Calculated properties

HISS+SOC gives CaTaO3 (space group P4/mbm) a volume of the unit cell of 121.7 Å³ and a number of atoms in the cell of 10.
rVV10 gives C8H10O4 (space group P2_1, monoclinic) a volume of the unit cell (Z = 2) of 365.8 Å³.
PW91 gives Au5Sb (space group R32) a volume of the unit cell (hexagonal axes, 18 atoms) of 342.2 Å³.
r²SCAN+rVV10 gives CaMnHgP2 (space group P2_1/m, monoclinic) a volume of the unit cell of 207.0 Å³, a number of formula units Z of 2 and a volume per atom of 20.70 Å³.
PET-OMat-S (machine-learned potential) gives Zn2CdSe3 (space group I212121) a volume of the unit cell of 550.4 Å³ and a number of formula units Z of 4.
SevenNet-l3i5 (machine-learned potential) gives NiVO4 (space group C2/m, monoclinic) a volume of the unit cell (24 atoms) of 280.3 Å³.
PBE predicts that Ca3CdPb2 (space group Cmmm, orthorhombic) has a volume of the unit cell (12 atoms) of 357.7 Å³ and a volume per atom of 29.81 Å³.
r²SCAN+U predicts that ZnFe2CrO6 (space group R3) has a volume of the unit cell (hexagonal axes) of 298.8 Å³ and a number of atoms in the cell of 30.
r2SCAN gives WCrB (space group Pnma, orthorhombic) a volume of the unit cell of 128.0 Å³, a number of atoms in the cell of 12 and a volume per atom of 10.67 Å³.
PBE0-1/3 gives Mg2AgCl5 (space group Cmcm, orthorhombic) a volume of the unit cell (Z = 4) of 740.6 Å³.
MS0 predicts that GaAlPSb (space group P2/m, monoclinic) has a volume of the unit cell of 201.2 Å³ and a number of formula units Z of 2.
r2SCAN predicts that α-GeTe (space group R3m, rhombohedral) has a volume of the unit cell (hexagonal axes) of 167.9 Å³ and a number of atoms in the cell of 6.
LDA gives Pb4SnSTe4 (space group R3m) a volume of the unit cell (hexagonal axes) of 903.5 Å³ and a number of atoms in the cell of 30.
PBE gives Mg2ZnPAs (space group P3m1) a volume of the unit cell (5 atoms) of 97.68 Å³.
PET-OMat-S (machine-learned potential) predicts that Ni4ZnAl (space group C2/m) has a volume of the unit cell of 139.1 Å³, a number of formula units Z of 2 and a volume per atom of 11.59 Å³.
PBEsol predicts that LaIrAl (space group P-62m, hexagonal) has a volume of the unit cell (9 atoms) of 182.8 Å³.
PET-OMat-S (machine-learned potential) predicts that ZnSnO2 (space group Imma, orthorhombic) has a volume of the unit cell (16 atoms) of 301.0 Å³.
HSE06+D3 predicts that BiSeBr (space group P6_3mc, hexagonal) has a volume of the unit cell of 194.0 Å³ and a number of atoms in the cell of 6.
PBE predicts that Li2GaAlGe2 (space group R3m, rhombohedral) has a volume of the unit cell (hexagonal axes) of 330.5 Å³, a number of atoms in the cell of 18 and a volume per atom of 18.36 Å³.
PBE predicts that Sr2HfZrO6 (space group P4/mbm) has a volume of the unit cell (20 atoms) of 281.5 Å³.
r2SCAN predicts that RuPt2 (space group P-3m1, trigonal) has a volume of the unit cell of 44.22 Å³ and a number of formula units Z of 1.
PET-MAD-S 1.6 (machine-learned potential) gives Ga2AlP3 (space group P3m1, trigonal) a volume of the unit cell of 121.9 Å³ and a number of atoms in the cell of 6.
r²SCAN+rVV10 gives RbPb2Cl5 (space group I4/mcm) a volume of the unit cell of 889.0 Å³ and a number of formula units Z of 4.
HSE06 predicts that L21 HfCo2Sn has a volume of the unit cell of 244.6 Å³ and a number of atoms in the cell of 16.
r2SCAN predicts that K6NaMg7H8F13 (space group Cm, monoclinic) has a volume of the unit cell (Z = 2) of 869.4 Å³.
PET-OMAD-S (machine-learned potential) predicts that PbSn4Te5 (space group I4/mmm) has a volume of the unit cell of 629.7 Å³ and a number of atoms in the cell of 20.
PET-MAD-S 1.6 (machine-learned potential) gives hcp Zn (space group P63/mmc) (remark: doubtful: it relaxed to a cell whose proportions differ from the given one's by over 8%) a volume of the unit cell (2 atoms) of 30.21 Å³.
r²SCAN+SOC predicts that Si3As4 (space group P63/m) has a volume of the unit cell (Z = 2) of 346.9 Å³ and a volume per atom of 24.78 Å³.
r2SCAN predicts that DyGa3 (space group P6_3/mmc, hexagonal) has a volume of the unit cell (Z = 10) of 755.6 Å³ and a volume per atom of 18.89 Å³.
r2SCAN gives CaNi4Zn8 (space group I4/mmm, tetragonal) a volume of the unit cell (26 atoms) of 359.3 Å³.
PBEsol gives Zn2AuGe (space group F-43m, cubic) a volume of the unit cell of 263.0 Å³, a number of atoms in the cell of 16 and a volume per atom of 16.43 Å³.
r2SCAN predicts that KNaSO4 (space group P-3m1, trigonal) has a volume of the unit cell of 193.1 Å³ and a number of formula units Z of 2.